Simulation summary

Calculations on Al2NiHf6 [No. 189] with r2SCAN yield a per-atom electron population of the occupied Hf(5d) states of 3.0, a mean energy of the filled hafnium 5d states measured from the Fermi level of -1.65 eV, a per-atom electron population of the occupied Ni(3d) states of 8.7, a mean energy of the filled nickel 3d states measured from the Fermi level of -2.73 eV, a per-atom electron population of the occupied Al(3p) states of 2.4 and a mean energy of the filled aluminum 3p states measured from the Fermi level of -2.27 eV.

With r2SCAN, we obtain for Hf2Co2Sn [P4/mbm] a per-atom electron population of the occupied Hf(5d) states of 3.2, a mean energy of the filled hafnium 5d states measured from the Fermi level of -2.61 eV, a per-atom electron population of the occupied Co(3d) states of 7.8, a mean energy of the filled cobalt 3d states measured from the Fermi level of -2.45 eV, a per-atom electron population of the occupied Sn(5s) states of 1.3 and a mean energy of the filled tin 5s states measured from the Fermi level of -8.53 eV.

Calculations on Cr2O5 [No. 2] with r²SCAN+U+rVV10 yield a per-atom electron population of the occupied Cr(3d) states of 3.9, a centroid of the occupied Cr 3d PDOS (E_VBM = 0) of -4.60 eV, a per-atom electron population of the occupied O(2p) states of 4.6 and a centroid of the occupied O 2p PDOS (E_VBM = 0) of -4.06 eV.

Calculations on La5NSe4 [I4/mmm] with r²SCAN+rVV10 yield a per-atom electron population of the occupied La(5d) states of 1.8, a mean energy of the filled lanthanum 5d states measured from the Fermi level of -2.82 eV, a per-atom electron population of the occupied La(4f) states of 0.2, a mean energy of the filled lanthanum 4f states measured from the Fermi level of -2.46 eV, a per-atom electron population of the occupied N(2p) states of 4.0 and a mean energy of the filled nitrogen 2p states measured from the Fermi level of -2.70 eV.

Calculations on Rh9CoCr2 [No. 123] with r2SCAN yield a per-atom electron population of the occupied Cr(3d) states of 4.8, a mean energy of the filled chromium 3d states measured from the Fermi level of -2.33 eV, a per-atom electron population of the occupied Co(3d) states of 7.6, a mean energy of the filled cobalt 3d states measured from the Fermi level of -2.93 eV, a per-atom electron population of the occupied Rh(4d) states of 8.2 and a mean energy of the filled rhodium 4d states measured from the Fermi level of -3.07 eV.

Calculations on CePtBi [F-43m] with r²SCAN+rVV10 yield a per-atom electron population of the occupied Bi(6s) states of 1.6, a centroid of the occupied Bi 6s PDOS (E_VBM = 0) of -11.35 eV, a per-atom electron population of the occupied Bi(6p) states of 3.4 and a centroid of the occupied Bi 6p PDOS (E_VBM = 0) of -2.92 eV.

Calculations on KBe2CrF8 [R-3] with r²SCAN+U yield a per-atom electron population of the occupied K(3p) states of 6.0, a centroid of the occupied K 3p PDOS (E_VBM = 0) of -10.12 eV, a per-atom electron population of the occupied Cr(3d) states of 3.8, a centroid of the occupied Cr 3d PDOS (E_VBM = 0) of -1.93 eV, a per-atom electron population of the occupied F(2p) states of 5.6 and a centroid of the occupied F 2p PDOS (E_VBM = 0) of -3.23 eV.

With r2SCAN, we obtain for Ga3Ni2Ca [No. 191] a per-atom electron population of the occupied Ni(3d) states of 8.9, a mean energy of the filled nickel 3d states measured from the Fermi level of -1.87 eV, a per-atom electron population of the occupied Ga(4s) states of 1.1, a mean energy of the filled gallium 4s states measured from the Fermi level of -6.97 eV, a per-atom electron population of the occupied Ga(4p) states of 2.6 and a mean energy of the filled gallium 4p states measured from the Fermi level of -3.53 eV.